First-principles data

PET-OMat-S (machine-learned potential) gives YSc2GaN4 in Pmmm a unit cell volume of 95.81 Å³, a number of atoms in the cell of 8 and a volume per atom of 11.98 Å³. HSE predicts that Y2Sc2SeS3 in Pm has a unit-cell volume (8 atoms) of 160.8 Å³ and a volume per atom of 20.10 Å³. vdW-DF-cx gives β-SrHN a unit cell volume of 163.3 Å³ and a number of formula units Z of 4. revTPSS predicts that Y2RuNi3 in R-3m has a unit cell volume (hexagonal axes) of 277.6 Å³ and a number of atoms in the cell of 18. r²SCAN predicts that Mg5Pd2Zn in Pbam has a unit cell volume of 277.1 Å³ and a number of formula units Z of 2. r²SCAN gives EuAg2GeSi in I4mm a unit cell volume (10 atoms) of 200.0 Å³. BLYP predicts that zinc blende mercury(II) selenide has a unit cell volume of 264.2 Å³ and a number of formula units Z of 4. r²SCAN predicts that VRuAs in P-62m has a volume of the unit cell of 131.6 Å³ and a number of atoms in the cell of 9. GGA-PBEsol predicts that WZr2TaSi4 in Pmmm has a unit cell volume of 128.6 Å³, a number of formula units Z of 1 and a volume per atom of 16.08 Å³. r²SCAN+rVV10 gives hexagonal GeSb4Te7 in P-3m1 a conventional cell volume (Z = 1) of 380.0 Å³ and a volume per atom of 31.67 Å³. r²SCAN gives Co2Ni3Pt3 in Immm a volume of the unit cell of 200.8 Å³, a number of formula units Z of 2 and a volume per atom of 12.55 Å³. r²SCAN gives ScAlAs2 in P3m1 a unit cell volume of 102.8 Å³ and a number of formula units Z of 1. r²SCAN predicts that Ni2Pt3 in C2/m has a cell volume of 136.4 Å³, a number of atoms in the cell of 10 and a volume per atom of 13.64 Å³. GGA-PBEsol predicts that Ga5InN6 in C2/m has a volume of the conventional unit cell of 240.8 Å³ and a number of formula units Z of 2. PET-MAD-S 1.6 (machine-learned potential) predicts that CdSiMoO6 in P312 has a volume of the unit cell of 100.5 Å³ and a number of formula units Z of 1. GGA-PBEsol gives RbSe3Br in R3m a cell volume V (hexagonal axes) of 512.5 Å³ and a number of formula units Z of 3. r²SCAN+U gives Rb8Co3O8 in C2/m a cell volume of 893.8 Å³, a number of formula units Z of 2 and a volume per atom of 23.52 Å³. PET-MAD-S 1.6 (machine-learned potential) predicts that bismuth antimonate (BiSbO4) in Cmmm has a cell volume V of 171.9 Å³, a number of atoms in the cell of 12 and a volume per atom of 14.32 Å³. vdW-DF-cx gives Sc3NiZn2 in P4/mmm a cell volume of 102.8 Å³, a number of formula units Z of 1 and a volume per atom of 17.13 Å³. r²SCAN+rVV10 gives Zr3ZnN in Cmcm a unit cell volume of 339.4 Å³, a number of formula units Z of 4 and a volume per atom of 16.97 Å³. GGA-PBEsol predicts that ZrCuGe in I4/mmm has a unit cell volume (12 atoms) of 191.4 Å³. r²SCAN+U gives Cs2CaPuBr6 in Fm-3m a unit cell volume (40 atoms) of 1584 Å³. r²SCAN gives covellite CuS in P63/mmc a cell volume of 201.1 Å³ and a number of atoms in the cell of 12. GGA-PBEsol gives CuFeBi in P4/nmm a cell volume V of 100.8 Å³ and a number of formula units Z of 2. LDA predicts that SrPd5Si3 in Cmcm has a unit cell volume (36 atoms) of 597.2 Å³. r²SCAN gives Ti2V6C4AsP3 in Cm a cell volume (32 atoms) of 369.9 Å³. rigid-ion Morse (force field) predicts that SnSiGe2O8 in Imm2 has a cell volume of 234.5 Å³ and a number of formula units Z of 2. r²SCAN+U predicts that Mo2O5 in C2/m has a unit-cell volume of 737.9 Å³ and a number of formula units Z of 6. GGA-PBEsol predicts that LiGaMo2O8 in P-1 has a volume of the conventional unit cell (Z = 2) of 310.3 Å³. r²SCAN predicts that Sc3GeTe2 in C2/c has a volume of the unit cell of 577.0 Å³ and a number of atoms in the cell of 24. mBEEF predicts that In3AlAs2Sb2 in P3m1 has a volume of the unit cell of 241.4 Å³, a number of formula units Z of 1 and a volume per atom of 30.17 Å³. GGA-PBE predicts that CaGa2Si2 in I4/mmm has a unit cell volume (10 atoms) of 200.6 Å³.